Calculated properties

Within rVV10, a sheet of TaMo4Se10 (P1) (2 layers) is found to have a cleavage energy of 0.5 J/m².
Within HSE06+D3, a sheet of rhombohedral NbPo2H (R3m, rhombohedral) (3L) is found to have a cleavage energy of 0.4 J/m².
A sheet of rhombohedral GeSbTe3 (R-3, rhombohedral) (layer number N = 1) was studied in HSE06+D3, where its cleavage energy equals 0.2 J/m².
Within r2SCAN+D3(BJ), a sheet of Ta2Pt3S2Se8 (C2/m) (1 layer) is found to have a cleavage energy of 0.4 J/m².
Within HSE06+D3, a sheet of rhombohedral NbS2H (R3m, rhombohedral) (3L) is found to have a cleavage energy of 0.3 J/m².
A sheet of monoclinic Sn3NbS8 (C2/m, monoclinic) (2L) was studied in rVV10 (remark: doubtful: the cells may differ in a second way, such as a distortion that only some of them made, so their differences needn't come from the stated change), where its cleavage energy equals 0.4 J/m².
Within r2SCAN+D3(BJ)-ATM, a sheet of monoclinic PdBr3 (C2/m, monoclinic) (2L) (remark: doubtful: the cells may differ in a second way, such as a distortion that only some of them made, so their differences needn't come from the stated change) is found to have a cleavage energy of 0.2 J/m².
A sheet of rhombohedral MoSSe (R3m, rhombohedral) (4L) was studied in r2SCAN+D3(BJ)+SOC, where its cleavage energy equals 0.5 J/m².
Within PET-OMAD-S+D3(BJ) (machine-learned potential), a sheet of monoclinic ZnPSeS2 (C2/m, monoclinic) (layer number N = 1) is found to have a cleavage energy of 0.5 J/m².
A sheet of Pd2GeO6 (C2/m) (1 layer) was studied in r2SCAN+D3(BJ), where its cleavage energy equals 0.4 J/m².
Within r2SCAN+D3(BJ), a sheet of monoclinic InBi3Sb2Te9 (Cm, monoclinic) (layer number N = 1) is found to have a cleavage energy of 0.3 J/m².
A sheet of rhombohedral SnCu2Br6 (R-3, rhombohedral) (3L) was studied in PET-OMAD-S+D3(BJ) (machine-learned potential), where its cleavage energy equals 0.4 J/m².